formula  space group  theory  result
film of cubic NaCl(110) on hexagonal LiO(0001), fit 2  -  r2SCAN+rVV10  W_sep 0.873 J/m²; shortest nearest-neighbor distance across the interface 2.15 angstrom; interfacial dipole 1.83 eV
C14H12CaN2O10  P-1, No. 2  r2SCAN+rVV10  E_above_hull 357 meV/atom; cohesive energy (E_coh) 5.06 eV atom⁻¹; mass density 1.64 g/cm³